Computed values

[r²SCAN] Ag3Bi2SnSe6 in C2/m: calculated band gap = 0.00 eV
[r²SCAN] LaMg2 in P63/mmc, no. 194: formation energy = -0.14 eV per atom
[r2SCAN+rVV10 with HSE06 band edges] Ac2Cs2Se6Zr in C2/m, no. 12, vacancy on the Zr sublattice (remark: further charges may be stable): zero phonon line (hole capture at charge -1) = 1.71 eV, relaxation energy (hole capture at charge -1) = 1.36 eV
[r2SCAN+rVV10] Ag2GeTe3 in Cmc21, no. 36: field gradient Vzz (Ag) = 3.23 ×10²¹ V/m², field gradient's asymmetry (Ag) = 0.50, field gradient Vzz (Ge) = -6.22 ×10²¹ V/m², field gradient's asymmetry (Ge) = 0.91, quadrupole coupling size (Ge) = 29.5 MHz, highest NQR line (Ge) = 4.57 MHz
[r²SCAN] AgLaMg3 in Pnma, no. 62: plasma frequency = 3.16 eV, rms Fermi velocity = 3.73 ×10⁵ m/s, resistivity times mean free path = 20.8 ×10⁻¹⁶ Ω m², lowest plasma frequency = 2.11 eV, highest plasma frequency = 4.55 eV, resistivity times mean free path along best axis = 11.0 ×10⁻¹⁶ Ω m²
[r²SCAN] MgPd3In2 in P-3m1: field gradient Vzz (Mg) = 0.04 ×10²¹ V/m², field gradient Vzz (In) = 0.29 ×10²¹ V/m², field gradient's asymmetry (In) = 0.00, quadrupole coupling size (In) = 5.33 MHz, highest NQR line (In) = 0.888 MHz
[PBE0] HfO2 in Pca21, Al on Hf's site next to La on Hf's site (remark: the host may rearrange around Al_Hf–La_Hf(+1); the host may rearrange around Al_Hf–La_Hf(0)): transition level above valence band (+1/0) = 0.78 eV
[r2SCAN with spin–orbit coupling] pilsenite (Bi4Te3), holes in the valence band (remark: The undoped crystal's own electrons and holes change the coefficient by 10 μV/K or more up to 10¹⁹ per cm³ at 300 K, up to 10²⁰ at 600 K and up to 10²⁰ at 900 K, and the second set's often at heavier doping and lower temperature too. Those values, of which some even have their sign reversed, hang on the overlap, and on giving electrons and holes the same relaxation time. r2SCAN can close a real gap): Seebeck coefficient at 600 K (doping 1e+18 per cm³) = -72 μV/K, Seebeck coefficient at 600 K (doping 1e+19 per cm³) = -57 μV/K, Seebeck coefficient at 600 K (doping 1e+20 per cm³) = 79 μV/K